{"compound": "monoclinic SrTeO2F4", "space_group": "P2_1/m, monoclinic", "method": "r2SCAN", "total magnetic moment per formula unit [Bohr magnetons]": 0.00}
{"compound": "monoclinic Ca4Zr3Nb2F30", "space_group": "C2/m, monoclinic", "method": "PBE0", "total magnetic moment per formula unit [Bohr magnetons]": 0.00}
{"compound": "Ti4CN3", "space_group": "R-3m", "method": "r2SCAN", "total magnetic moment per formula unit [Bohr magnetons]": 0.00}
{"compound": "trigonal PbMnZnF6", "space_group": "P312, trigonal", "method": "PBEsol+U", "remark": "another spin order may be lower", "total magnetic moment per formula unit [Bohr magnetons]": 5.00}